| Crystal | Space group | Method | Result |
|---|---|---|---|
| Sc2Cd2CP2 | #187 | DFT-PBE | unit cell volume (Z = 1) 136.5 Å³ |
| MnIr5 | P2/m | DFT-r2SCAN | unit cell volume 84.36 Å³; number of atoms in the cell 6; volume per atom 14.06 Å³ |
| ordered NiGe0.5Si0.5 | #25 | DFT (LDA) | unit cell volume (4 atoms) 46.69 Å³ |
| Al4InAs3Sb2 | #8 | PET-MAD-S 1.6 (machine-learned potential) | unit cell volume 530.9 Å³; number of atoms in the cell 20; volume per atom 26.54 Å³ |
| Ca5VP4 | #2 | DFT-r2SCAN | unit cell volume (Z = 4) 1008 Å³ |
| Ge3C | #186 | GFN1-xTB (tight binding) | conventional cell volume (Z = 2) 148.6 Å³; volume per atom 18.58 Å³ |
| TaReSe4 | #187 | PBE+D3(BJ) | unit cell volume (6 atoms) 122.1 Å³ |
| BaCaPd2O6 | #38 | DFT (LDA) | unit cell volume (20 atoms) 236.6 Å³ |
| CdHg3Zn4Te8 | #156 | DFT-PBEsol | unit-cell volume 497.5 Å³; number of formula units Z 1 |
| H2CdO2 | P-3m1 | r²SCAN+D3(BJ) | volume of the conventional unit cell 48.75 Å³; number of formula units Z 1 |
| CuZn2AlS4 | I-42m | DFT-r2SCAN | conventional cell volume (Z = 2) 303.4 Å³ |
| SnSi5 | #187 | GFN1-xTB (tight binding) | unit cell volume 280.8 Å³; number of atoms in the cell 12; volume per atom 23.40 Å³ |
| Ag2CdSnS2Se2 | #5 | DFT-PBEsol | unit cell volume 406.0 Å³; number of atoms in the cell 16; volume per atom 25.37 Å³ |
| Ca3ZnS4 | Pm-3m | SevenNet-0 (machine-learned potential) | unit cell volume 175.5 Å³; number of atoms in the cell 8; volume per atom 21.93 Å³ |
| CaPt2Al2 | #129 | r²SCAN+rVV10 | cell volume V (Z = 2) 182.9 Å³ |
| CaLaMnH6 | #216 | DFT-PBE | conventional cell volume (Z = 4) 375.8 Å³ |